DFT results

formula; space group; method; remark; result
monoclinic AgFeLiTe2; C2/m, monoclinic; PBEsol; not the ground state; "unit cell volume 251.2 Å³; number of atoms in the cell 10; volume per atom 25.12 Å³"
tetragonal MoOS; P4/nmm, tetragonal; PBEsol; -; "conventional cell volume 82.23 Å³; number of atoms in the cell 6"
orthorhombic CuPd3Y3; Imm2, orthorhombic; r2SCAN; -; "unit-cell volume 297.2 Å³; number of formula units Z 2"
InLi3Se2; Cmme; PBEsol; -; "unit cell volume 699.7 Å³; number of atoms in the cell 24"
rhombohedral BiCeF2Se2; R-3m, rhombohedral; r2SCAN; -; unit cell volume (hexagonal axes, Z = 3) 429.1 Å³
InZr3N2; P63/mmc; r2SCAN; -; unit cell volume (12 atoms) 187.3 Å³
tetragonal ordered YSc2In0.5Ga0.5C; I4/mmm, tetragonal; optB86b-vdW; -; "unit cell volume (20 atoms) 394.5 Å³; volume per atom 19.72 Å³"
Rb8HfS4; F-43m; r2SCAN+rVV10; -; "cell volume V 2547 Å³; number of atoms in the cell 52"
delta-niobium(III) nitride; -; LDA; -; "cell volume V 82.72 Å³; number of atoms in the cell 8"
tetragonal ordered Ga0.5Al0.5Sb; P-4m2, tetragonal; LDA; -; volume of the conventional unit cell (4 atoms) 112.4 Å³
monoclinic Ag3BiMg2O6; C2/m, monoclinic; PBEsol; -; volume of the unit cell (24 atoms) 323.3 Å³
cubic CdCu4Nb; F-43m, cubic; r2SCAN; -; unit-cell volume (Z = 4) 329.9 Å³
monoclinic Na5O8Rh2Ru; C2/m, monoclinic; r2SCAN; -; volume of the conventional unit cell (Z = 2) 348.5 Å³
orthorhombic HfNi2Pt; Cmcm, orthorhombic; r2SCAN; -; "unit cell volume 221.3 Å³; number of atoms in the cell 16; volume per atom 13.83 Å³"
rhombohedral BiO12Re3; R3c, rhombohedral; r2SCAN; -; "unit-cell volume (hexagonal axes) 2183 Å³; number of atoms in the cell 96"
monoclinic Ba2BiO2Te3Y; Cm, monoclinic; r2SCAN; -; "unit-cell volume 541.3 Å³; number of formula units Z 2"
trigonal Al2AsIn2N3; P3m1, trigonal; PET-OMAD-S (machine-learned potential); -; "volume of the unit cell (8 atoms) 122.7 Å³; volume per atom 15.34 Å³"
NiAs-type scandium monotelluride; -; r2SCAN+rVV10; -; cell volume V (Z = 2) 101.2 Å³
monoclinic Eu2In3Zn; Cm, monoclinic; PBEsol; -; "unit-cell volume 303.7 Å³; number of atoms in the cell 12"
tetragonal Cs2F5In; P4/mmm, tetragonal; SevenNet-0 (machine-learned potential); -; cell volume V (Z = 1) 200.6 Å³
cubic Co2ZnZr; Fm-3m, cubic; PBEsol; -; "volume of the conventional unit cell 210.1 Å³; number of formula units Z 4; volume per atom 13.13 Å³"
tetragonal AsNb3; P4_2/n, tetragonal; r2SCAN+rVV10; -; "unit cell volume 551.4 Å³; number of atoms in the cell 32"
CsK3AuCl3; Pm-3m; PET-OMat-S (machine-learned potential); -; unit cell volume (Z = 1) 304.3 Å³
hexagonal Al2LaRh3; P6/mmm, hexagonal; r2SCAN; -; unit-cell volume (Z = 1) 104.5 Å³